Simulation summary

When C8H10K2O10 (space group #14) is calculated with r²SCAN+rVV10, the band gap pressure coefficient is 0.4 meV/GPa, the theoretical band-gap deformation potential dE_g/d ln V is -0.01 eV, the theoretical V(∂Eg^dir/∂V) is 0.03 eV and the modulus of hydrostatic compression is 24.8 GPa.
When NaAl(PO4)F (space group C2/c) is calculated with r²SCAN, the band gap pressure coefficient is 74.4 meV/GPa, the theoretical band-gap deformation potential dE_g/d ln V is -8.61 eV, the theoretical V(∂Eg^dir/∂V) is -8.61 eV and the modulus of hydrostatic compression is 116 GPa.